* Ca₃BiBr₃ (space group Pm3̄m): r2SCAN+rVV10 electron effective mass 0.53 electron masses
* Cs₂NpSe₃ (space group C2/m): r2SCAN+rVV10 electron effective mass 20.00 electron masses
* MgCo₂V₂O₈ (space group Pm): r2SCAN+U electron effective mass 4.00 electron masses
* PbY₂NpO₈ (space group Cmmm): DFT (r2SCAN) electron effective mass 1.30 electron masses
* RbK₂NaI₄ (space group P2/m): rev-vdW-DF2 electron effective mass 0.30 electron masses
* Cs₂CeW₃O₁₂ (space group R3̄m): DFT (r2SCAN) electron effective mass 10.00 electron masses
* scheelite-type yttrium orthovanadate, +1.2% biaxial strain in the (100) plane: DFT (r2SCAN) (remark: doubtful) electron effective mass 3.11 electron masses
* Cs₂RbCd₂F₇ (space group I4/mmm): DFT (r2SCAN) electron effective mass 0.50 electron masses
* Ba₃SrNi₄O₈ (space group Imm2): DFT-PBEsol (remark: doubtful: the gap is so narrow that the bands may be inverted) electron effective mass 1.86 electron masses
* Ag₂Sb₂S₅ (space group P1̄): DFT (r2SCAN) electron effective mass 0.21 electron masses
* BaGaTaO₅ (space group C2/c): vdW-DF-cx electron effective mass 0.66 electron masses
* cubic BaBiO3 (space group Fm-3m): HSE06 + spin-orbit coupling electron effective mass 0.20 electron masses
* Ca2CrO4 (space group Pna21): r2SCAN+U electron effective mass 15.00 electron masses
* In₂TiCl₆ (space group C2/m): rVV10 (remark: doubtful) electron effective mass 1.43 electron masses
* C₁₄H₃₀N₄O₁₀ (space group P1̄): r2SCAN+rVV10 electron effective mass 31.00 electron masses
* Sr₂YBiO₂Te₃ (space group Cm): DFT (r2SCAN) electron effective mass 0.74 electron masses
* CdAsCl (space group P2₁/m): r2SCAN+rVV10 electron effective mass 0.25 electron masses
* CaTiV(PO₄)₃ (space group Cc): r2SCAN+U electron effective mass 22.00 electron masses
* C₅₀H₄₈N₆S₂ (space group P1̄): rVV10 electron effective mass 2.15 electron masses
* C10H8N2S2 (space group P21/c), at 1 GPa: r2SCAN+D3(BJ)-ATM electron effective mass 1.42 electron masses
* C8H8N2O3 (space group P-1): r2SCAN+rVV10 electron effective mass 6.90 electron masses
* Al₃GaTeSeS₂ (space group Pm): TASK electron effective mass 0.59 electron masses
* CuAlSeTe (space group Cc): DFT (r2SCAN) electron effective mass 0.14 electron masses
* RbMg₄Sb₃ (space group P4/mmm), +1% uniaxial strain along [001], other dimensions held: DFT-PBEsol electron effective mass 0.36 electron masses